Simulation summary

Ho2RhSi3 in P63/mmc, No. 194 | r2SCAN | energy below which phonons contribute half of the electrical resistivity at 77 K 14 meV